DFT results

Crystal & Space group & Case & Method & Calculated energy gap [eV] \\
\hline
SrPd intermetallic & Cmcm, no. 63 & cell parameters taken from LaPd & WC & 0.00 \\
CaSb2S4 & R-3m, no. 166 & - & r2SCAN meta-GGA & 1.32 \\